{"formula": "monoclinic HfTi₂Fe₃Ir₂RhGa₃", "sg": "No. 8", "xc": "PBEsol", "formation energy [eV per atom]": -0.64}
{"formula": "trigonal GaSnTaS₅", "sg": "No. 147", "case": "non-spin-polarized", "xc": "r2SCAN+rVV10", "formation energy [eV per atom]": -0.82}